optB88-vdW predicts that NiPt2Pd in Pmmm has a unit cell volume (Z = 1) of 58.09 Å³.
HSE06 gives chalcopyrite silver aluminum telluride a unit cell volume (Z = 4) of 492.8 Å³.
r2SCAN predicts that SrV2O6 in C2/m has a unit cell volume of 276.8 Å³ and a number of atoms in the cell of 18.
spline MEAM (force field) gives alpha-titanium a unit cell volume (2 atoms) of 34.79 Å³.
PBEsol gives Mo7Rh6 in R-3m a unit cell volume (hexagonal axes) of 575.7 Å³, a number of atoms in the cell of 39 and a volume per atom of 14.76 Å³.
PBEsol gives CdZn5S4Te2 in P3m1 a unit cell volume (Z = 1) of 274.9 Å³.
PBEsol predicts that In3Ta5 in Im-3m has a unit cell volume (Z = 2) of 295.6 Å³.
SCAN gives InFe4Ti2As in R-3m a unit cell volume (hexagonal axes) of 299.9 Å³ and a number of atoms in the cell of 24.
r2SCAN+rVV10 gives RbY4BiTe4 in R3m a unit cell volume (hexagonal axes, Z = 3) of 972.3 Å³ and a volume per atom of 32.41 Å³.
PBE predicts that Ni4Nb3Be7 in Cmcm has a unit cell volume (56 atoms) of 611.5 Å³.
TM predicts that V2TiHf3Si4Ge2 in Pmm2 (remark: doubtful: the cell isn't fully relaxed) has a unit cell volume (12 atoms) of 185.1 Å³ and a volume per atom of 15.42 Å³.
r2SCAN gives Nb4Mn2Ir4NiPtAl4 in I-42m a unit cell volume of 464.1 Å³ and a number of atoms in the cell of 32.
r2SCAN predicts that Au2Ta in Immm has a unit cell volume of 102.8 Å³ and a number of formula units Z of 2.
rVV10 predicts that PtS2 in P63/mmc has a unit cell volume (Z = 2) of 115.4 Å³.
PBEsol predicts that Cd4Hg4Te7Se in P3m1 has a unit cell volume of 539.2 Å³ and a number of formula units Z of 1.
LDA gives Sn2GeS3Se3 in P3m1 a unit cell volume (9 atoms) of 201.2 Å³ and a volume per atom of 22.36 Å³.